Computed values

crystal  space group  theory  result
ScMnNi  Imma  r²SCAN  hyperbolic bandwidth 0.00 eV; interband ε_2 averaged over 800–2500 nm 41
K2CaPbBr6  R3  HSE  average volume per atom 37.3 Å3/atom